{"compound": "orthorhombic IrCuAl2", "space_group": "Cmme", "method": "r²SCAN", "width of the energy range where the principal components of Re ε differ in sign [eV]": 0.00, "mean imaginary part of the interband dielectric function from 800 to 2500 nm": 6.8}
{"compound": "rhombohedral Rh3InPbS2", "space_group": "R-3m", "system": "conduction electrons", "method": "HSE06 + SOC", "Seebeck coefficient S at T = 900 K and doping concentration 1e+18 cm⁻³ [μV/K]": -15, "Seebeck coefficient S at T = 900 K and doping concentration 1e+19 cm⁻³ [μV/K]": -15, "Seebeck coefficient S at T = 900 K and doping concentration 1e+20 cm⁻³ [μV/K]": -18, "Seebeck coefficient S at T = 900 K and doping concentration 1e+21 cm⁻³ [μV/K]": -37}
{"compound": "monoclinic MgCd2SeTe2", "space_group": "Cm", "system": "under 8 GPa", "method": "r²SCAN", "min. optical phonon freq. at Γ (imag. as negative) [cm^-1]": 18.11}
{"compound": "tetragonal Rb2Cs2OBr2", "space_group": "I4/mmm", "method": "HSE06", "density [g/cm³]": 3.484, "mean distance to the closest neighbouring atom [Å]": 2.971, "lattice parameter a [Å]": 5.796, "average of the 2 shortest interatomic distances from the Cs site [Å]": 2.898}
{"compound": "rhombohedral CsRb2Au3Sb2", "space_group": "R-3m", "system": "using the CsK2Au3Sb2 cell parameters", "method": "r²SCAN", "median energy of optical transitions [eV]": 3.149}
{"compound": "orthorhombic Sc3AlO6", "space_group": "Cmc2_1", "method": "r²SCAN", "stiffness matrix element C44 [GPa]": 66.8, "stiffness matrix element C55 [GPa]": 65.9, "stiffness matrix element C66 [GPa]": 34.9}
{"compound": "monoclinic AgNCO", "space_group": "P2_1/m", "system": "tantalum-for-silver substitution (Ta(Ag)), on 1 of 8 sublattice sites", "method": "HSE06+D3(BJ)", "theoretical HOMO-LUMO energy gap ΔEHL [eV]": 1.094, "M_tot per cell [μB]": 2, "maximum spin magnetic moment on a single atom [μB]": 0.767}
{"compound": "monoclinic Pt2Ag2Au3", "space_group": "C2/m", "method": "r²SCAN", "optical dielectric constant (real part, 633 nm)": -8.6, "absorptive part ε2 of the complex permittivity for 633 nm light": 17}
{"compound": "monoclinic Ba2Pd6Sb", "space_group": "C2/m", "method": "r²SCAN", "distance between the nearest palladium and antimony atoms [Å]": 2.69, "distance between the nearest barium and palladium atoms [Å]": 3.08}
{"compound": "ScNiGa2", "space_group": "Cmcm", "method": "r²SCAN", "temperature coefficient of resistivity at 300 K [% per K]": 0.37, "resistivity ρ at T = 77 K [micro-ohm cm]": 2.8, "ρ_wire (8 nm, 300 K, best of three axes) [micro-ohm cm]": 25, "electronic mean free path λ at T = 300 K weighted by contribution to the current [nm]": 8.5, "Drude lifetime τD at T = 300 K [fs]": 15, "carrier thermal conductivity at 300 K according to the Wiedemann–Franz law [W/(m·K)]": 38}
{"compound": "tetragonal ScNi2Pt", "space_group": "P4/mmm", "method": "r²SCAN", "d(log moment)/d(log volume)": 1.28, "bulk modulus under hydrostatic loading [GPa]": 179}
{"compound": "La2Zn4SnGe3", "space_group": "P-4m2", "method": "r²SCAN", "N(EF) including spin-orbit coupling [per eV per atom]": 0.31}